Within r2SCAN+rVV10, RbCe2SbS8 (Cm) is found to have a cell volume (Z = 2) of 620.9 Å³.
Within GGA-PBEsol, ordered Sr0.5Ca0.5O2 (P2/c) is found to have a cell volume V (12 atoms) of 162.9 Å³.
Within GGA-PBEsol, Nb2RuAl3 (P63/mmc) is found to have a unit cell volume of 183.0 Å³ and a number of formula units Z of 2.
Within r2SCAN+D4, Si2NHCl6 (Cm) is found to have a volume of the conventional unit cell (20 atoms) of 510.8 Å³.
Lu6Se5 (C2/m) was studied in GGA-PBEsol, where its volume of the conventional unit cell (Z = 2) equals 494.2 Å³.
Within PET-OMat-S (machine-learned potential), akimotoite (MgSiO3) (R-3) is found to have a cell volume (hexagonal axes, 30 atoms) of 272.1 Å³.
Co15Ni8B6 (Fm-3m) was studied in r2SCAN meta-GGA, where its cell volume V equals 1116 Å³ and its number of atoms in the cell equals 116.
Within GGA-PBEsol, Ag2CdPbSe2Te2 (Fmm2) is found to have a conventional cell volume of 982.4 Å³, a number of atoms in the cell of 32 and a volume per atom of 30.70 Å³.
Within GGA-PBEsol, ZnS (P63mc) is found to have a conventional cell volume of 539.0 Å³, a number of formula units Z of 14 and a volume per atom of 19.25 Å³.
AlGaS2 (Cm) was studied in HSE06+D3, where its unit cell volume equals 531.3 Å³ and its number of formula units Z equals 6.
Pb2SeTe (P4/nmm) was studied in GGA-PBEsol, where its cell volume (8 atoms) equals 247.2 Å³ and its volume per atom equals 30.90 Å³.
Ga2Al3BAs6 (Cm) was studied in MACE-MPA-0 (machine-learned potential), where its volume of the unit cell equals 526.4 Å³, its number of formula units Z equals 2 and its volume per atom equals 21.93 Å³.